1. SnGa₄Ca₂Ge in #65: DFT-PBEsol cell volume 329.3 Å³, number of formula units Z 2, volume per atom 20.58 Å³
2. ZnSiN₂ in #187: PBEsol+D3(BJ) cell volume 44.59 Å³, number of formula units Z 1, volume per atom 11.15 Å³
3. AlBe₂Zn₁₂Mg₄CuTe₂₀ in #1: DFT-r2SCAN cell volume 1153 Å³, number of formula units Z 1
4. CdAg in #187: PET-MAD-S 1.6 (machine-learned potential) cell volume (Z = 1) 37.77 Å³
5. In₆P₂SbAs₃ in #6: DFT-PBEsol cell volume (12 atoms) 338.6 Å³, volume per atom 28.22 Å³
6. BeCdSr₂Te₄ in #121: r²SCAN+rVV10 cell volume 465.0 Å³, number of atoms in the cell 16
7. In6CN2 in C2/m: MACE-MPA-0 (machine-learned potential) cell volume 325.2 Å³, number of atoms in the cell 18
8. Pb₃Cd₂BaS₆ in #12: DFT-PBEsol cell volume 590.2 Å³, number of atoms in the cell 24
9. Fe₂Si in #164: DFT-PBE cell volume (6 atoms) 64.54 Å³
10. La₅Si₃ in #140: PET-MAD-S 1.6 (machine-learned potential) cell volume (Z = 4) 877.8 Å³
11. antiperovskite Sr₃NSb in #221: DFT (LDA) cell volume 131.0 Å³, number of atoms in the cell 5
12. Cd₃BeTe₂Se₂ in #35: MACE-MPA-0+D3(BJ) (machine-learned potential) cell volume 448.4 Å³, number of atoms in the cell 16, volume per atom 28.03 Å³